{"formula": "NiPS4", "sg": "C2/m, #12", "xc": "r²SCAN+rVV10", "net moment μ_net of the free-standing layer [μB per formula unit]": 0.99, "monolayer thickness t (top to bottom atomic plane) [Å]": 2.61, "centre-to-centre layer separation in the crystal [Å]": 5.71, "shortest interlayer contact distance d_min [Å]": 3.63}